formula & symmetry & system & theory & result \\
\hline
Fr$_{2}$MnFe(CN)$_{6}$ & Fm-3m, No. 225 & - & DFT-r2SCAN & mean atoms-in-molecules (AIM) basin volume for Fr 43.7 Å³; mean atoms-in-molecules (AIM) basin volume for Mn 9.9 Å³; mean atoms-in-molecules (AIM) basin volume for Fe 7.8 Å³; mean atoms-in-molecules (AIM) basin volume for C 10.2 Å³; mean atoms-in-molecules (AIM) basin volume for N 20.5 Å³ \\
RbAm(CO$_{3}$)$_{2}$ & C2/c, No. 15 & - & DFT-r2SCAN & ΔE$_{hull}$ 0.0 meV atom⁻¹; cohesive energy 5.67 eV atom⁻¹; crystallographic density D$_{x}$ 5.20 g/cm3; ΔH$_{f}$ (incl. SOC) -2.153 eV atom⁻¹ \\
Zr$_{4}$Ru$_{7}$Si$_{6}$ (zirconium ruthenium silicide) & Im-3m, No. 229 & - & DFT-r2SCAN & volume-normalized absorption cross section of a small nanosphere in water (400–700 nm) 8.5 μm²/μm³; volume-normalized absorption cross section of a small nanosphere in water (700–1350 nm) 3.3 μm²/μm³ \\
NpCu$_{2}$Ge$_{2}$ (neptunium copper germanide) & I4/mmm, No. 139 & (100) surface plane, 8.0 Å film & EV93 & net magnetic moment μ 0.88 μB/atom \\